1. C2H8Cl2CuN4 (space group C2/c): r²SCAN+rVV10 computed band gap 1.37 eV
2. Lu4Zr3O12 (space group P-1): hybrid DFT (HSE06) computed band gap 5.83 eV